{"compound": "InNi5Ge", "space_group": "#123", "method": "r2SCAN meta-GGA", "magnetic moment per formula unit [μB]": 0.00}